At the hybrid DFT (HSE06) level, RbCeTeSe (R3m) shows a calculated least direct gap of 2.41 eV.
At the hybrid DFT (HSE06) level, Rb₃NaCr₂Cl₉ (P3̄m1) shows a calculated least direct gap of 0.50 eV.
At the HSE06, corrected for spin-orbit coupling level, Pr₂Te₄O₁₁ (C2/c) (remark: 4f levels left out) shows a calculated least direct gap of 4.90 eV.
According to r2SCAN0, CsBi₄Te₆ (C2/m) (at the r2SCAN+rVV10 geometry) has a calculated least direct gap of 1.39 eV. As measured, CsBi4Te6 (C2/m) has a band gap of 0.1 eV (approximate value).
At the r2SCANh level, HgP (R3̄m) shows a calculated least direct gap of 1.16 eV, a calculated band gap with spin-orbit coupling of 0.58 eV and a density of 7.86 g/cm³.
According to hybrid DFT (HSE06), C11H11NO4S (P-1) has a calculated least direct gap of 3.31 eV and a calculated band gap with spin-orbit coupling of 3.27 eV.
At the hybrid DFT (HSE06) level, TlVO₂(SO₄)·3H₂O (P2₁) shows a calculated least direct gap of 4.10 eV, a calculated band gap with spin-orbit coupling of 4.07 eV and a calculated least direct gap with spin-orbit coupling of 4.10 eV.
At the hybrid DFT (HSE06) level, KTl₃Br₆ (P2₁/c) shows a calculated least direct gap of 2.28 eV, a calculated band gap with spin-orbit coupling of 2.21 eV and a calculated least direct gap with spin-orbit coupling of 2.27 eV.
According to hybrid DFT (HSE06), Ag₃Cr₂TiSe₆ (C2/m) has a calculated least direct gap of 1.58 eV.
According to hybrid DFT (HSE06), EuAgTiO₄ (Pbcm) has a calculated least direct gap of 3.03 eV.
According to hybrid DFT (HSE06), C₄H₁₄Br₂N₂NiO₆ (P2₁/c) has a calculated least direct gap of 5.95 eV.
At the hybrid DFT (HSE06) level, SrEuHf₂O₆ (Cmmm) shows a calculated least direct gap of 2.27 eV.